At the GGA-PBEsol level, trigonal MnCoSeTe (space group P3m1) (remark: another spin order may be lower) shows a magnetic moment per formula unit of 3.09 μB.
At the PBEsol+SOC level, B19 TiAu (space group Pmma) (remark: other calculations of this phase find no net moment) shows a magnetic moment per formula unit of 0.87 μB.
At the GGA-PBE level, NbNiAl (space group Amm2) shows a magnetic moment per formula unit of 0.00 μB.
According to GGA-PBEsol, tetragonal FeAgCu$_2$ (space group I-4m2) (remark: another spin order may be lower) has a magnetic moment per formula unit of 2.86 μB.
According to r²SCAN, orthorhombic RuSi$_3$ (space group Cmce) has a magnetic moment per formula unit of 0.00 μB.
According to r²SCAN, cubic TaVRe$_2$ (space group Fm-3m) has a magnetic moment per formula unit of 0.00 μB.
At the r2SCAN+U level, monoclinic La$_2$CuNiO$_6$ (space group C2/m) (remark: the magnetic order is undecided) shows a magnetic moment per formula unit of 0.00 μB.
According to r²SCAN, MgNb3Ru4 (space group I4/mmm) has a magnetic moment per formula unit of 0.00 μB.
At the GGA-PBEsol level, trigonal RhCo$_2$ (space group P-3m1) shows a magnetic moment per formula unit of 3.85 μB.
At the r²SCAN level, tetragonal TiFeCo$_2$ (space group P4/mmm) shows a magnetic moment per formula unit of 5.55 μB.
At the HSE level, trigonal FeMn$_2$Pt$_3$ (space group P3m1) (remark: not the ground state) shows a magnetic moment per formula unit of 12.61 μB.
According to r2SCAN+U+rVV10, NaCuNpCl6 (space group P-31c) has a magnetic moment per formula unit of 3.00 μB.
At the GGA-PBEsol level, RhCu (space group Pm-3m) (remark: another spin order may be lower) shows a magnetic moment per formula unit of 0.85 μB.
According to r2SCAN+U, tetragonal Ti$_2$TcO$_6$ (space group P4$_2$/mnm) has a magnetic moment per formula unit of 0.00 μB.
At the r2SCAN+rVV10 level, Sr2Th2As3P (space group R-3m) shows a magnetic moment per formula unit of 0.00 μB.
According to GGA-PBE, cubic CeCu2In (space group Fm-3m, No. 225) has a magnetic moment per formula unit of 0.5 μB.
According to r²SCAN, monoclinic BiCdO$_2$Br (space group P2$_1$/m) has a magnetic moment per formula unit of 0.00 μB.
At the rev-vdW-DF2 level, tetragonal CrFe$_2$ScN (space group P4/mmm) (remark: another spin order may be lower) shows a magnetic moment per formula unit of 1.43 μB.
At the r2SCAN+rVV10 level, monoclinic In(OH)$_3$ (space group Cc) shows a magnetic moment per formula unit of 0.00 μB.
According to r2SCAN+rVV10, Mn5PtAs2 (space group P21/m) has a magnetic moment per formula unit of 0.00 μB.
At the r²SCAN level, CrSi3 (space group Pmma) (remark: the magnetic order is undecided) shows a magnetic moment per formula unit of 0.00 μB.
At the r2SCAN+rVV10 level, α-RhBi$_2$ shows a magnetic moment per formula unit of 0.00 μB.
According to TASK, tetragonal SrCaNi$_2$O$_4$ (space group I4/mmm) has a magnetic moment per formula unit of 1.79 μB.
According to LDA, orthorhombic CoNiB (space group Fmmm) has a magnetic moment per formula unit of 0.33 μB.